{"formula": "BeInAsTe", "sg": "R3m, rhombohedral", "case": "temperature: 300", "xc": "Boltzmann equation in r2SCAN+rVV10", "average κ_lat (r2SCAN+vdW, 300 K) [W m-1 K-1]": 20.1, "r2SCAN BTE phonon thermal conductivity κph in the direction of poorest heat conduction at room temperature [W m-1 K-1]": 16.22, "max-to-min anisotropy ratio of the phonon thermal conductivity at room temperature from r²SCAN BTE calculations": 1.36, "average phonon linewidth-to-frequency ratio at room temperature from the Boltzmann transport equation with r2SCAN [%]": 0.74, "relative coherence contribution to the lattice thermal conductivity at room temperature (BTE, r2SCAN) [%]": 0.22}